trirutile nickel tantalate by RPBE → unit-cell volume 213.7 Å³, number of atoms in the cell 18
Si4 Ti1 V1 [F222] by DFT (PBEsol) → unit-cell volume 314.0 Å³, number of formula units Z 4
C1 Hf4 N3 [R-3m] by DFT (PBEsol) → unit-cell volume (hexagonal axes, Z = 3) 278.5 Å³
Bi2 Sn1 Sr1 [I4/mmm] by DFT (PBEsol) → unit-cell volume (Z = 4) 483.4 Å³
Zn5SSe2Te2 [R3m] by r2SCAN meta-GGA → unit-cell volume (hexagonal axes) 602.1 Å³, number of formula units Z 3
Al1 Ta1 Ti1 W1 [Pmmm] by HSE06 hybrid DFT → unit-cell volume 64.99 Å³, number of atoms in the cell 4, volume per atom 16.25 Å³
Ba3 Bi1 Ca3 H3 Sb2 [R32] by AM05 → unit-cell volume (hexagonal axes) 1009 Å³, number of atoms in the cell 36, volume per atom 28.03 Å³
C1 Na1 Nb2 S2 [P63/mmc] by DFT (PBEsol) → unit-cell volume (12 atoms) 184.0 Å³, volume per atom 15.33 Å³
Br3 Li1 Na2 O3 W1 [R3] by r2SCAN meta-GGA → unit-cell volume (hexagonal axes, Z = 3) 577.8 Å³
Br1 Cl1 O1 Pb2 [Cmme] by r2SCAN+rVV10 → unit-cell volume 510.4 Å³, number of atoms in the cell 20, volume per atom 25.52 Å³
C4 Ge1 Si3 [Amm2] by r2SCAN meta-GGA → unit-cell volume 178.8 Å³, number of atoms in the cell 16
CH7N7O4 [Pc] by r2SCAN+D3(BJ)-ATM → unit-cell volume 342.2 Å³, number of formula units Z 2, volume per atom 9.005 Å³